Simulation summary

| formula | symmetry | method | result |
|---|---|---|---|
| Ba3(UO2)2(As2O7)(AsO4)2 | C2/c | r2SCAN+rVV10 | unit cell volume (112 atoms) 1734 Å³ |
| L10 ZnPt | - | TM | conventional cell volume 27.95 Å³; number of atoms in the cell 2 |
| TiSiO₄ | F4̄3m, No. 216 | DFT (PBEsol) | volume of the conventional unit cell (24 atoms) 498.9 Å³; volume per atom 20.79 Å³ |
| CsBaMg3P3 | P4/nmm | LAK | unit cell volume (16 atoms) 419.5 Å³ |
| Na2SnO3 | C2/m | DFT (r2SCAN) | unit cell volume 288.0 Å³; number of formula units Z 4 |
| Tl₂LiAgIBrCl₂ | Pmm2, No. 25 | DFT (r2SCAN) | volume of the conventional unit cell (Z = 1) 239.2 Å³ |
| LaPdCuZn | R3m | DFT (r2SCAN) | volume of the conventional unit cell (hexagonal axes, Z = 3) 240.5 Å³; volume per atom 20.04 Å³ |
| Ca₂NiPd₂ | Immm, No. 71 | DFT (r2SCAN) | cell volume (10 atoms) 200.5 Å³; volume per atom 20.05 Å³ |
| Hf2Al3 | Fdd2 | r2SCAN+rVV10 | unit cell volume 713.6 Å³; number of formula units Z 8 |
| NaLi₂Se₉ | Imm2, No. 44 | DFT (PBEsol) | cell volume (24 atoms) 538.9 Å³ |
| Bi2O3 | C2 | DFT (PBE) | volume of the unit cell 159.4 Å³; number of atoms in the cell 10 |
| NaCuMnCl5 | C2/c | r2SCAN+U+rVV10 | cell volume 795.8 Å³; number of atoms in the cell 32 |
| Nb₄CoRh₃ | Fmm2, No. 42 | DFT (r2SCAN) | cell volume 490.7 Å³; number of formula units Z 4 |
| NbMoWSSe₅ | Cm, No. 8 | GFN1-xTB (tight binding) | volume of the unit cell 326.2 Å³; number of atoms in the cell 18 |
| trigonal Te | P3₁21, No. 152 | DFT (LDA) | unit-cell volume (3 atoms) 96.33 Å³; volume per atom 32.11 Å³ |
| Pb₂MnSiO₆ | C2/c, No. 15 | r2SCAN+U | unit cell volume 537.6 Å³; number of formula units Z 4 |
| Pt₂Pd₂GeSi₃ | Pm, No. 6 | DFT (r2SCAN) | cell volume (16 atoms) 244.6 Å³; volume per atom 15.29 Å³ |
| Ti3S4 | C2/m | DFT (r2SCAN) | cell volume V (14 atoms) 240.8 Å³ |
| AlB₄N₅ | I4̄, No. 82 | PET-MAD-S 1.6 (machine-learned potential) | conventional cell volume (20 atoms) 133.3 Å³; volume per atom 6.665 Å³ |
| Ta4Mo3 | P6/mmm | AM05 | cell volume V (Z = 1) 119.5 Å³ |
| Y₂CuSi₃ | Fmmm, No. 69 | DFT (r2SCAN) | volume of the conventional unit cell (48 atoms) 896.2 Å³ |
| TiIrBi | F4̄3m, No. 216 | PET-OMAD-S (machine-learned potential) | volume of the unit cell (12 atoms) 242.7 Å³ |
| Li₂MgTi₄Pt₄In₄ | P4̄2m, No. 111 | DFT (r2SCAN) | conventional cell volume (15 atoms) 254.4 Å³; volume per atom 16.96 Å³ |
| CsHSe | P2₁/m, No. 11 | DFT (PBEsol) | unit cell volume 194.4 Å³; number of atoms in the cell 6; volume per atom 32.40 Å³ |